Ag6 F12 Ti1 [R-3] by DFT-r2SCAN -> μ_0M_s 0.083 T, degree of spin polarisation at the Fermi energy -100 %